Computed values

According to r2SCAN+rVV10, In2RbCsBr8 (I-4, No. 82) has a Cs-site Vzz of 0.159 ×10²¹ V/m², an asymmetry parameter of the electric field gradient at Cs of 0.00, a size of the Cs NMR quadrupolar coupling CQ of 0.013 MHz, a highest Cs NQR frequency of 0.003 MHz, a Rb-site Vzz of 0.37 ×10²¹ V/m² and an asymmetry parameter of the electric field gradient at Rb of 0.00.